Calculated properties

* CoIn2Se4 [I-42m, no. 121]: r2SCAN+rVV10 elastic modulus c11 53.5 GPa, elastic modulus c12 30.3 GPa, elastic modulus c13 30.7 GPa, elastic modulus c33 50.8 GPa, elastic modulus c44 27.7 GPa, elastic modulus c66 28.9 GPa
* Ti3Pd4Au2 [P-1, no. 2]: r²SCAN shortest Ti–Pd bond length 2.65 angstrom, shortest Ti–Au bond length 2.75 angstrom
* In3Al3Sb2As4 [P3m1, no. 156], under an applied pressure of 4 GPa: HSE relative volume variation -5.718 %
* C20H28N8Na2NiO6 [P-1, no. 2]: HSE calculated E_g (direct) 4.33 eV
* C12H12NaO12Yb [C222_1, no. 20]: r2SCAN+rVV10 saturation magnetization 0.031 T
* Rb2OsO2F4 [C2/m], (001) surface: r2SCAN+rVV10 surface energy 0.28 J m⁻²
* K15Ga15O28(NH2)F3 [P1, no. 1]: r²SCAN self-trapping energy E_ST of a hole 1.18 eV, self-trapped hole level depth 2.39 eV
* CsHgAlF6 [P312, no. 149], neutral Cs self-interstitial, supercell size: 27 atoms: DFT-LDA calculated largest E_g near the Fermi energy 2.176 eV, calculated gap between the highest occupied and lowest unoccupied levels 0.138 eV
* Ta4SiC2As [P-6m2, no. 187]: r²SCAN tantalum 5d density of states at the Fermi energy per eV per tantalum atom 0.36, silicon 3p density of states at the Fermi energy per eV per silicon atom 0.11, carbon 2p density of states at the Fermi energy per eV per carbon atom 0.056, arsenic 4s density of states at the Fermi energy per eV per arsenic atom 0.013, arsenic 4p density of states at the Fermi energy per eV per arsenic atom 0.087
* Rb2KCmF6 [P2_1/c, no. 14]: r²SCAN EFG tensor eigenvalue V_zz for Rb -2.84 ×10²¹ V/m², EFG asymmetry (Rb) 0.71, absolute value of the nuclear quadrupole coupling constant of rubidium 9.17 MHz, highest NQR transition frequency for Rb 4.96 MHz, EFG tensor eigenvalue V_zz for K -0.77 ×10²¹ V/m², EFG asymmetry (K) 0.26
* sulfuric anhydride [Pnna, no. 52]: r²SCAN minimum optical phonon frequency ω_min at the Γ point (imaginary modes negative) 143.8 cm-1, mean κ_lat (T = 300 K) 12.94 W/(m·K), average lattice thermal conductivity of the isotopically pure crystal at 300 K 12.96 W/(m·K)
* CuHg(SeO3)2 [P2_1/c, no. 14]: r2SCAN+U mean Bader effective charge Q_B of Cu 1.27 e, mean Bader effective charge Q_B of Hg 1.18 e, mean Bader effective charge Q_B of Se 2.06 e, mean Bader effective charge Q_B of O -1.10 e